r²SCAN with HSE06 band edges predicts that a Sn_{Ba} center in BaSnF6 (space group R-3) (in the growth that favours it most) (remark: further charges may be stable) has a formation energy at the VBM for charge state +2 of -5.45 eV, a formation energy at the VBM for charge state +1 of -2.47 eV and a formation energy at the VBM for charge state 0 of 0.33 eV.